Computed values

| compound | space group | functional | result |
|---|---|---|---|
| thorium monosulfide | Fm-3m | r²SCAN | volume of the unit cell (Z = 4) 187.6 Å³ |
| PdNi₇Si₈ | Cm | PBEsol | volume of the unit cell (32 atoms) 389.8 Å³; volume per atom 12.18 Å³ |
| rubidium iron molybdate | P-3m1 | r²SCAN | volume of the unit cell 209.9 Å³; number of atoms in the cell 12; volume per atom 17.49 Å³ |
| TiCo₂Pd | P4mm | PBE | volume of the unit cell (Z = 1) 53.33 Å³ |
| ZrPtSSe₃ | Pm | rVV10 | volume of the unit cell (Z = 1) 138.7 Å³; volume per atom 23.11 Å³ |
| Fr₂MnI₂Cl₄ | I4/mmm | r²SCAN | volume of the unit cell 626.7 Å³; number of atoms in the cell 18 |
| Ba2ScTaO6 | Amm2 | PET-MAD-S 1.6 (machine-learned potential) | volume of the unit cell (Z = 2) 281.4 Å³ |
| InGa2AlAs4 | Pm | PET-OMat-S (machine-learned potential) | volume of the unit cell (8 atoms) 201.3 Å³ |
| MgCu4Sn | F-43m | HSE06 | volume of the unit cell (Z = 4) 352.0 Å³; volume per atom 14.67 Å³ |
| Sn2Pt2S7Te | Cm | r²SCAN+D3(BJ) | volume of the unit cell 544.7 Å³; number of formula units Z 2; volume per atom 22.70 Å³ |
| TaSeS | Pm | r²SCAN+D3(BJ) | volume of the unit cell 247.5 Å³; number of formula units Z 4; volume per atom 20.62 Å³ |
| HfTi2N2 | Immm | PBEsol | volume of the unit cell (10 atoms) 120.8 Å³ |